Calculated properties

1. SrCuSi (P6<sub>3</sub>/mmc): r²SCAN (remark: without LO-TO splitting) ω<sub>max</sub>(Γ) 304 1/cm
2. Na3Li3TePo2 (Imm2), +2.25% uniaxial strain along [001], other dimensions held: HISS+SOC calculated smallest valence-to-conduction band gap at the same k-point 2.041 eV